Calculated properties

When Ni5Zn6 in Immm is calculated with r2SCAN, the interband ε2 at 3 eV is 7.5 and the interband ε2 at 5 eV is 6.6.